When the W (110)–rock salt-structured CaO (001) interface is calculated with r²SCAN+rVV10, the interfacial distance is 2.46 Å.
When Ca₂Mg₃Zn (#194) is calculated with r²SCAN, the C11 is 65.6 GPa, the C12 is 20.6 GPa, the C13 is 17.6 GPa, the C33 is 70.4 GPa and the C44 is 21.1 GPa.
We ran DD-RSH-CAM on BeCdO₄Si (#82) and found that its calculated minimum direct energy gap is 7.285 eV.
When n-type carriers in CrO₄Sr (#14) is calculated with HSE06 + spin-orbit coupling (remark: The electrons are so heavy that they may hop rather than move in bands, which the calculation assumes), the thermoelectric power (TEP) at 600 K with doping of 1e+18 per cubic centimetre is -854 μV K⁻¹, the thermoelectric power (TEP) at 600 K with doping of 1e+19 per cubic centimetre is -655 μV K⁻¹, the thermoelectric power (TEP) at 600 K with doping of 1e+20 per cubic centimetre is -457 μV K⁻¹ and the thermoelectric power (TEP) at 600 K with doping of 1e+21 per cubic centimetre is -258 μV K⁻¹.
We ran r²SCAN+rVV10 on amorphous Ge30Se50Te20 (remark: a learned potential made the glass) and found that its density is 4.54 g cm⁻³.
We ran GGA-PBEsol on Ag₃C₄N₄NaS₄ (#1) and found that its calculated minimum direct energy gap is 2.671 eV.
We ran r²SCAN on Ba2Pt5Au5 (Pmmm) and found that its bulk modulus K is 130 GPa.
When AgCrO₆Pu (#163) is calculated with r²SCAN+U, the worst-axis resistivity scaling figure of merit ρ_0 × λ is 79.7 ×10⁻¹⁶ Ω m² and the spin polarization of the current is 100 %.
We ran HSE06 on B₂InMnO₆ (#2) and found that its calculated direct band gap is 3.25 eV.
When Al3Au2Zn (P4/mmm) is calculated with HSE06 (remark: doubtful: it includes the strain energy of another functional's geometry), the formation enthalpy is -0.17 eV per atom.
We ran HSE06 on FeNbPt₂ (#123) (in the NbZnPt₂ lattice) (remark: without LO-TO splitting) and found that its ω_max(Γ) is 202 cm-1.
When Zn4TeSe3 (R3m) is calculated with r²SCAN+rVV10 shifted to the HSE06 gap, the n(0) is 2.56, the high-frequency dielectric constant is 6.54, the real refractive index (589 nm) is 2.75, the long-wavelength birefringence is 0.004, the birefringence at 589 nm is 0.082 and the photon energy at which the direct absorption coefficient reaches 1 μm⁻¹ is 2.20 eV.
When Cr₃CsS₃ (#69) is calculated with r²SCAN, from the Fermi surface, the mean plasma energy ħω_p is 1.97 eV.
When Mg2CdWO6 (R3) is calculated with r²SCAN (remark: without LO-TO splitting), the ω_max(Γ) is 800 cm-1.
We ran LDA on the In(Sb) (q = 0) defect in InN₂SbTi₄ (#187) (supercell of 32 atoms) and found that its density of states N(E) averaged over approximately E_F ± 0.4 eV is 0.614 states/eV per atom.
We ran HSE06 on a (100)-oriented surface of AgSr₂ (#62) (film 8.8 angstroms in thickness) and found that its calculated VBM–CBM gap is 0.00 eV.
We ran r²SCAN on S₄Se₃Zn₇ (#160) and found that its cell parameter a is 3.891 Å, its lattice parameter c is 66.96 Å, its density is 4.669 g cm⁻³ and its mean distance to the closest neighbouring atom is 2.363 Å.
We ran N12 on Se₂Sr₃Te (#164) and found that its min. optical phonon freq. at Γ (imag. as negative) is 71.80 cm-1, its direction-averaged optical dielectric constant is 5.652, its orientationally averaged refractive index in the long-wavelength limit is 2.377 and its birefringence Δn (n_e − n_o) is -0.012.
When a (100)-oriented surface of Mg₃Rh₂Zn₄ (#12) (film 4.2 angstroms in thickness) is calculated with r²SCAN, the workfunction is 4.03 eV.
We ran r²SCAN on MnNpO₈Sc₂ (#65) and found that its energy above the convex hull is 60 meV per atom, its cohesive energy per atom is 6.27 eV per atom, its density is 5.99 g cm⁻³ and its energy of formation including the spin-orbit interaction is -3.095 eV per atom.
We ran r²SCAN+rVV10 on SrCu2Bi2 (P21/m) and found that its calculated E_g (with SOC) is 0.00 eV.
We ran r²SCAN on Al₃Co₄Fe (#123) and found that its density of states N(E) averaged over approximately E_F ± 0.4 eV is 0.295 states/eV per atom, its DOS spin polarization near E_F is 23.33 % and its maximum site-projected spin moment is 3.047 μB.
When Pd₂PtZn₄ (#65) is calculated with r²SCAN, the bulk modulus K is 141 GPa.
We ran GGA-PBEsol on a sheet of TiSn3Se8 and found that its density of states N(E) averaged over approximately E_F ± 0.2 eV is 0.165 states/eV per atom.
We ran r²SCAN on Mg₂Ni (#140) and found that its modulus of rigidity is 33.9 GPa, its Young's modulus E is 87.1 GPa, its Poisson's ratio (μ) is 0.29, its density is 3.54 g cm⁻³, its bulk modulus B is 67.7 GPa and its elastic anisotropy (universal index) is 0.55. In the lab, Mg2Ni (hexagonal, P6222) shows a density of 3.43 g/cm³ (calculated from unit cell).
We ran r²SCAN with HSE06's shift on Si₀.₇₅C₀.₂₅ glass (density 2.384 g/cm³) (remark: a learned potential made the glass; this method failed a lab check: refractive index) and found that its optical constant n at 633 nm is 3.609.
When a D03 LaMg₃ (100) contact to monoclinic BiVO₄ (010) is calculated with r²SCAN+rVV10 with HSE06 band edges (remark: this method failed a lab check: a barrier's change between two metals on one substrate), the Schottky barrier Φ_p is 3.07 eV.
We ran r²SCAN on Cd₃O₂S (#9) (remark: signs depend on the cell's orientation) and found that its piezoelectric stress constant (e11) is 0.55 C/m2, its piezoelectric stress constant (e12) is -0.58 C/m2, its piezoelectric stress constant (e13) is -0.06 C/m2, its piezoelectric stress constant (e15) is 0.37 C/m2, its piezoelectric stress constant (e24) is 0.39 C/m2 and its piezoelectric stress constant (e26) is -0.57 C/m2.
When SbZr (#194) is calculated with r²SCAN, the density is 7.07 g cm⁻³, the E_hull (compound itself excluded from the hull) is 21 meV per atom, the cohesive energy per atom is 4.91 eV per atom and the density of states at the Fermi energy is 0.41 per eV per atom.
We ran HSE06 on NiTe₄Ti₂ (#12) and found that its calculated VBM–CBM gap is 0.00 eV.
We ran r²SCAN+rVV10 on C₁₈H₃₄N₄NiO₁₄ (#2) and found that its energy above the convex hull is 92 meV per atom, its cohesive energy per atom is 4.57 eV per atom and its density is 1.60 g cm⁻³.
When Ca₂Pt₃Si (#166) is calculated with r²SCAN, the number of 5d electrons per platinum atom in filled states is 9.2, the E_F-referenced center of mass of the occupied Pt 5d partial DOS is -3.76 eV, the number of 3p electrons per silicon atom in filled states is 3.2 and the E_F-referenced center of mass of the occupied Si 3p partial DOS is -4.14 eV.